Calculated properties

L12 TiCo3 / WC / magnetic moment 2.70 μB per formula unit